Calculated properties

Within GFN1-xTB (tight binding), VRu₈ (space group I4/mmm) is found to have a conventional cell volume (Z = 2) of 240.5 Å³.
Within r²SCAN, Zr5Sn3Si (space group P63/mcm) is found to have a cell volume V of 383.0 Å³ and a number of atoms in the cell of 18.
AlSiP (space group R3m) was studied in r²SCAN, where its volume of the conventional unit cell (hexagonal axes) equals 368.3 Å³ and its number of formula units Z equals 6.
Within r²SCAN, Ta2RhPt (space group Cmmm) is found to have a conventional cell volume (Z = 2) of 127.3 Å³.